Computed values

r2SCAN gives monoclinic Li4SeO5 (C2/c) (at 600 K) a phonon thermal conductivity in the a direction inside one 100 nm grain of 4.4 W m⁻¹ K⁻¹, a b-axis κph within one 100 nm crystallite of 2.6 W m⁻¹ K⁻¹ and a phonon thermal conductivity in the c direction inside one 100 nm grain of 3.0 W m⁻¹ K⁻¹.

r2SCAN predicts that orthorhombic Er2S3 (Pnma) (at 300 K) has a phonon thermal conductivity in the a direction inside one 100 nm grain of 2.1 W m⁻¹ K⁻¹, a b-axis κph within one 100 nm crystallite of 3.3 W m⁻¹ K⁻¹ and a phonon thermal conductivity in the c direction inside one 100 nm grain of 2.0 W m⁻¹ K⁻¹.

r²SCAN+rVV10 gives cinnabar-type HgSe (P3221) (at 300 K) a phonon thermal conductivity in the a direction inside one 100 nm grain of 0.51 W m⁻¹ K⁻¹, a b-axis κph within one 100 nm crystallite of 0.51 W m⁻¹ K⁻¹ and a phonon thermal conductivity in the c direction inside one 100 nm grain of 0.68 W m⁻¹ K⁻¹.

r²SCAN+rVV10 predicts that monoclinic GeSiS3 (P21/c) (at 600 K) has a phonon thermal conductivity in the a direction inside one 100 nm grain of 0.51 W m⁻¹ K⁻¹, a b-axis κph within one 100 nm crystallite of 0.56 W m⁻¹ K⁻¹ and a phonon thermal conductivity in the c direction inside one 100 nm grain of 1.5 W m⁻¹ K⁻¹.

r²SCAN+U gives monoclinic Ca2NiTeO6 (P21/c) (at 600 K) a phonon thermal conductivity in the a direction inside one 100 nm grain of 2.5 W m⁻¹ K⁻¹, a b-axis κph within one 100 nm crystallite of 2.4 W m⁻¹ K⁻¹ and a phonon thermal conductivity in the c direction inside one 100 nm grain of 2.6 W m⁻¹ K⁻¹.

r2SCAN predicts that rhombohedral Sr3YbRhO6 (R-3c) (at 600 K) has a phonon thermal conductivity in the a direction inside one 100 nm grain of 1.8 W m⁻¹ K⁻¹, a b-axis κph within one 100 nm crystallite of 1.8 W m⁻¹ K⁻¹ and a phonon thermal conductivity in the c direction inside one 100 nm grain of 3.1 W m⁻¹ K⁻¹.

r2SCAN gives α-AgSbS2 (C2/c) (at 300 K) a phonon thermal conductivity in the a direction inside one 100 nm grain of 0.65 W m⁻¹ K⁻¹, a b-axis κph within one 100 nm crystallite of 0.47 W m⁻¹ K⁻¹ and a phonon thermal conductivity in the c direction inside one 100 nm grain of 0.64 W m⁻¹ K⁻¹.

r2SCAN predicts that trigonal BaSnTeO6 (P312) (at 300 K) has a phonon thermal conductivity in the a direction inside one 100 nm grain of 5.8 W m⁻¹ K⁻¹, a b-axis κph within one 100 nm crystallite of 5.8 W m⁻¹ K⁻¹ and a phonon thermal conductivity in the c direction inside one 100 nm grain of 2.6 W m⁻¹ K⁻¹.

r²SCAN+U+rVV10 gives trigonal CsW3Cl9 (P-3) (at 300 K) a phonon thermal conductivity in the a direction inside one 100 nm grain of 0.56 W m⁻¹ K⁻¹, a b-axis κph within one 100 nm crystallite of 0.56 W m⁻¹ K⁻¹ and a phonon thermal conductivity in the c direction inside one 100 nm grain of 0.48 W m⁻¹ K⁻¹.

r2SCAN gives monoclinic GdRuO4 (C2/c) (at 300 K) a phonon thermal conductivity in the a direction inside one 100 nm grain of 5.5 W m⁻¹ K⁻¹, a b-axis κph within one 100 nm crystallite of 3.9 W m⁻¹ K⁻¹ and a phonon thermal conductivity in the c direction inside one 100 nm grain of 5.6 W m⁻¹ K⁻¹.

r²SCAN+rVV10 gives hexagonal Sc3AsTe3 (P63/m) (at 300 K) (remark: metallic, and in good metals electrons carry most of the heat; the lattice part leaves out scattering by electrons, so may be too high) a phonon thermal conductivity in the a direction inside one 100 nm grain of 1.0 W m⁻¹ K⁻¹, a b-axis κph within one 100 nm crystallite of 1.0 W m⁻¹ K⁻¹ and a phonon thermal conductivity in the c direction inside one 100 nm grain of 3.4 W m⁻¹ K⁻¹.

r²SCAN+rVV10 gives orthorhombic In2Se3 (Imm2) (at 600 K) a phonon thermal conductivity in the a direction inside one 100 nm grain of 1.5 W m⁻¹ K⁻¹, a b-axis κph within one 100 nm crystallite of 0.67 W m⁻¹ K⁻¹ and a phonon thermal conductivity in the c direction inside one 100 nm grain of 0.62 W m⁻¹ K⁻¹.

r2SCAN gives monoclinic Ba2CaCu3F14 (C2/c) (at 300 K) a phonon thermal conductivity in the a direction inside one 100 nm grain of 0.93 W m⁻¹ K⁻¹, a b-axis κph within one 100 nm crystallite of 1.4 W m⁻¹ K⁻¹ and a phonon thermal conductivity in the c direction inside one 100 nm grain of 1.1 W m⁻¹ K⁻¹.

r2SCAN predicts that tetragonal Cu2CdO4 (I41/a) (at 300 K) has a phonon thermal conductivity in the a direction inside one 100 nm grain of 5.2 W m⁻¹ K⁻¹, a b-axis κph within one 100 nm crystallite of 5.2 W m⁻¹ K⁻¹ and a phonon thermal conductivity in the c direction inside one 100 nm grain of 6.5 W m⁻¹ K⁻¹.

r²SCAN+rVV10 predicts that brannerite-type MgV2O6 (C2/m) (at 600 K) has a phonon thermal conductivity in the a direction inside one 100 nm grain of 3.4 W m⁻¹ K⁻¹, a b-axis κph within one 100 nm crystallite of 5.8 W m⁻¹ K⁻¹ and a phonon thermal conductivity in the c direction inside one 100 nm grain of 2.3 W m⁻¹ K⁻¹.

r²SCAN+rVV10 predicts that rhombohedral InGaAsP (R3m) (at 600 K) has a phonon thermal conductivity in the a direction inside one 100 nm grain of 5.1 W m⁻¹ K⁻¹, a b-axis κph within one 100 nm crystallite of 5.1 W m⁻¹ K⁻¹ and a phonon thermal conductivity in the c direction inside one 100 nm grain of 3.7 W m⁻¹ K⁻¹.